First-principles data

According to r2SCAN meta-GGA, GaZn2AgSe4 (I-42m, no. 121) has a Vzz at the Ga nucleus of -1.57 ×10²¹ V/m², a ηQ(Ga) of 0.00, an absolute value of eQV_zz/h at the gallium nucleus of 6.48 MHz, a position of the highest-frequency peak in the gallium NQR spectrum of 3.24 MHz, a Vzz at the Se nucleus of -13.3 ×10²¹ V/m² and a ηQ(Se) of 0.97.
At the HSE06 hybrid DFT level, As on Si's site next to Ti on Si's site in 4H-SiC (P63mc) shows a binding energy Eb (As_Si^+ + Ti_Si^0 -> (As_Si–Ti_Si)^+, positive if bound) of -0.03 eV and a binding energy Eb (As_Si^+ + Ti_Si^- -> (As_Si–Ti_Si)^0, positive if bound) of 0.50 eV.